Calculated properties

MnTi2NbO8 (Cmmm)
functional: r²SCAN+SOC
magnetic anisotropy constant K: 0.80 MJ/m³
magnetic anisotropy energy (MAE): 0.65 meV per magnetic atom

ScHfFe2 (P4/mmm)
functional: r²SCAN+SOC
magnetic anisotropy constant K: -4.70 MJ/m³
magnetic anisotropy energy (MAE): -0.96 meV per magnetic atom

Co2Ni5Pt (Pbam)
functional: r²SCAN+SOC
magnetic anisotropy constant K: 0.70 MJ/m³
magnetic anisotropy energy (MAE): 0.056 meV per magnetic atom
anisotropy field B_a: 1.7 T
magnetic hardness parameter κ: 0.92
upper bound on (BH)_max: 209 kJ/m³
net spin magnetization: 1.02 T

Mn6Ga2CN (Fm-3m)
functional: r²SCAN+SOC
magnetic anisotropy constant K: -0.39 MJ/m³
magnetic anisotropy energy (MAE): -0.050 meV per magnetic atom

LiCrS2 (P-3m1)
functional: r²SCAN+SOC
magnetic anisotropy constant K: 0.076 MJ/m³
magnetic anisotropy energy (MAE): 0.030 meV per magnetic atom

NbMn3Rh4 (P4/mmm)
functional: r²SCAN+SOC
magnetic anisotropy constant K: 0.38 MJ/m³
magnetic anisotropy energy (MAE): 0.093 meV per magnetic atom
anisotropy field B_a: 0.68 T
magnetic hardness parameter κ: 0.49
upper bound on (BH)_max: 398 kJ/m³
net spin magnetization: 1.42 T

Ni5Ge (Cmme)
functional: r²SCAN+SOC
magnetic anisotropy constant K: 0.26 MJ/m³
magnetic anisotropy energy (MAE): 0.027 meV per magnetic atom

Fe2Pt9Zn (P4/mmm)
functional: r²SCAN+SOC
magnetic anisotropy constant K: 1.42 MJ/m³
magnetic anisotropy energy (MAE): 0.78 meV per magnetic atom

Cs2Mn3Te4 (Ibam)
functional: r²SCAN+SOC
magnetic anisotropy constant K: 0.32 MJ/m³
magnetic anisotropy energy (MAE): 0.21 meV per magnetic atom

V4FeRu5 (P4/mmm)
functional: r²SCAN+SOC
magnetic anisotropy constant K: -0.79 MJ/m³
magnetic anisotropy energy (MAE): -0.13 meV per magnetic atom
net spin magnetization: 0.19 T

Li3MnRuO6 (C2)
functional: r²SCAN+SOC
magnetic anisotropy constant K: 1.73 MJ/m³
magnetic anisotropy energy (MAE): 0.56 meV per magnetic atom

MnNi2Pt8 (C2/m)
functional: r²SCAN+SOC
magnetic anisotropy constant K: 4.02 MJ/m³
magnetic anisotropy energy (MAE): 1.3 meV per magnetic atom
anisotropy field B_a: 17 T
magnetic hardness parameter κ: 3.73
upper bound on (BH)_max: 72 kJ/m³
net spin magnetization: 0.60 T

CaMnTe2 (P-3m1)
functional: r²SCAN+SOC
magnetic anisotropy constant K: 0.075 MJ/m³
magnetic anisotropy energy (MAE): 0.053 meV per magnetic atom

NbV2Au2 (I4/mmm)
functional: r²SCAN+SOC
magnetic anisotropy constant K: 2.35 MJ/m³
magnetic anisotropy energy (MAE): 0.60 meV per magnetic atom

Mn2RhTe6 (P-31m)
functional: r²SCAN+SOC
magnetic anisotropy constant K: 1.21 MJ/m³
magnetic anisotropy energy (MAE): 0.87 meV per magnetic atom

K2FeGeTe4 (I-42m)
functional: r²SCAN+SOC
magnetic anisotropy constant K: -1.07 MJ/m³
magnetic anisotropy energy (MAE): -1.7 meV per magnetic atom
net spin magnetization: 0.18 T

Ca2BiFeO6 (C2/m)
functional: r²SCAN+SOC
magnetic anisotropy constant K: 0.19 MJ/m³
magnetic anisotropy energy (MAE): 0.15 meV per magnetic atom

FePd6Zn2 (P4_2/mnm)
functional: r²SCAN+SOC
magnetic anisotropy constant K: 0.21 MJ/m³
magnetic anisotropy energy (MAE): 0.17 meV per magnetic atom
anisotropy field B_a: 1.4 T
magnetic hardness parameter κ: 1.37
upper bound on (BH)_max: 28 kJ/m³
net spin magnetization: 0.38 T

FeCoNi4 (P2_1/m)
functional: r²SCAN+SOC
magnetic anisotropy constant K: 0.14 MJ/m³
magnetic anisotropy energy (MAE): 0.0093 meV per magnetic atom
anisotropy field B_a: 0.26 T
magnetic hardness parameter κ: 0.31
upper bound on (BH)_max: 225 kJ/m³
net spin magnetization: 1.36 T

Zr2FeIr3 (R-3m)
functional: r²SCAN+SOC
magnetic anisotropy constant K: 7.33 MJ/m³
magnetic anisotropy energy (MAE): 4.5 meV per magnetic atom

ordered CrSI0.5Cl0.5 (Pmm2)
functional: r²SCAN+SOC
magnetic anisotropy constant K: 0.23 MJ/m³
anisotropy field B_a: 1.1 T
magnetic hardness parameter κ: 1.05
upper bound on (BH)_max: 52 kJ/m³
net spin magnetization: 0.51 T

alpha″-Fe8N
functional: r²SCAN+SOC
magnetic anisotropy constant K: 0.69 MJ/m³
magnetic anisotropy energy (MAE): 0.054 meV per magnetic atom
anisotropy field B_a: 0.71 T
magnetic hardness parameter κ: 0.38
upper bound on (BH)_max: 971 kJ/m³
net spin magnetization: 2.43 T
observed: magnetic anisotropy constant 1.6 MJ/m³ (tetragonal, 298 K), saturation magnetisation 2.3 T (α'', bulk material)

Cd2MnBr6 (P-31m)
functional: r²SCAN+SOC
magnetic anisotropy constant K: 0.0077 MJ/m³
magnetic anisotropy energy (MAE): 0.012 meV per magnetic atom

Hf6Co5Pt (Cmmm)
functional: r²SCAN+SOC
magnetic anisotropy constant K: 0.48 MJ/m³
magnetic anisotropy energy (MAE): 0.12 meV per magnetic atom
anisotropy field B_a: 3.3 T
magnetic hardness parameter κ: 2.13
upper bound on (BH)_max: 27 kJ/m³
net spin magnetization: 0.37 T